Calculated properties

## BiRhO3 (Pnma)
r2SCAN+rVV10 results
unit cell volume: 241.0 Å³
number of atoms in the cell: 20
volume per atom: 12.05 Å³

## AuGaSe2 (Pna2_1, #33)
DFT (r2SCAN) results
unit cell volume (16 atoms): 403.5 Å³